Computed values

1. IrSrBaO4 [Cmmm, no. 65]: SevenNet-l3i5 (machine-learned potential) unit-cell volume (Z = 4) 423.7 Å³, volume per atom 15.13 Å³
2. Pt2ScSi [Cmcm, no. 63]: r2SCAN+rVV10 unit-cell volume (16 atoms) 251.7 Å³
3. ScSiH [Cmcm, no. 63]: r2SCAN+rVV10 conventional cell volume (Z = 4) 148.3 Å³, volume per atom 12.36 Å³
4. TaRb3O8 [I-42m, no. 121]: MACE-MPA-0 (machine-learned potential) unit cell volume 428.1 Å³, number of formula units Z 2
5. hexagonal NiSe [P63/mmc]: DFT (r2SCAN) unit cell volume 64.84 Å³, number of atoms in the cell 4, volume per atom 16.21 Å³
6. AlGaIn2Se6 [P-6m2, no. 187]: DFT (LDA) cell volume 238.5 Å³, number of atoms in the cell 10
7. B2 cobalt aluminide: PET-MAD-S 1.6 (machine-learned potential) unit-cell volume 22.44 Å³, number of atoms in the cell 2
8. W2Mo9 [C2/m]: DFT (r2SCAN) unit-cell volume (Z = 2) 345.0 Å³
9. NiCoTiSi2 [I-4m2, no. 119]: DFT (PBEsol) conventional cell volume 124.9 Å³, number of formula units Z 2
10. CsK2HoP2O8 [P-3m1, no. 164]: DFT (r2SCAN) unit cell volume (Z = 1) 219.9 Å³
11. SnSi2O6 [C2]: SevenNet-l3i5+D3(BJ) (machine-learned potential) volume of the unit cell (Z = 2) 250.3 Å³
12. K2CAs2 [C2/m, no. 12]: DFT (PBEsol) unit cell volume (Z = 2) 300.7 Å³, volume per atom 30.07 Å³
13. Al3ReZr3Si2 [P-62m, no. 189]: DFT (PBEsol) unit cell volume (Z = 1) 152.7 Å³
14. Sn3CrInZn7ON11 [Pmn21, no. 31]: MS2 conventional cell volume (48 atoms) 613.4 Å³
15. cubic cadmium peroxide [Pa-3, no. 205]: hybrid DFT (HSE06) cell volume V 150.5 Å³, number of atoms in the cell 12, volume per atom 12.54 Å³
16. HfZr3S3Se5 [P3m1]: HSE06+D3(BJ) volume of the conventional unit cell 274.0 Å³, number of formula units Z 1
17. Zn5HgTe6 [Cm, no. 8]: SevenNet-0 (machine-learned potential) unit cell volume 734.7 Å³, number of formula units Z 2
18. InCu2ScO4 [C2/m, no. 12]: SevenNet-l3i5+D3(BJ) (machine-learned potential) unit-cell volume (Z = 2) 212.5 Å³
19. ZnAu2Hf [Fm-3m, no. 225]: DFT (r2SCAN) unit-cell volume (16 atoms) 279.5 Å³, volume per atom 17.47 Å³
20. K2Cr2VS6 [C2/m]: DFT (r2SCAN) volume of the unit cell 474.5 Å³, number of formula units Z 2, volume per atom 21.57 Å³
21. NbSi2N4 [P63/mmc]: DFT (r2SCAN) cell volume 151.3 Å³, number of formula units Z 2, volume per atom 10.81 Å³
22. AgPd2Y5 [I4/mcm, no. 140]: DFT (r2SCAN) unit cell volume 812.8 Å³, number of atoms in the cell 32
23. Al4Co2Mn [R-3m, no. 166]: DFT (r2SCAN) unit cell volume (hexagonal axes, Z = 3) 277.8 Å³
24. HgAsO3 [P-31m, no. 162]: DFT (r2SCAN) unit cell volume 157.1 Å³, number of atoms in the cell 10